crystal & symmetry & method & bulk modulus in HSE06 [GPa] & shear modulus in HSE06 [GPa] & Young's modulus in HSE06 [GPa] \\
\hline
RuWO4 & P-421m & HSE06 & 278 & 113 & 297 \\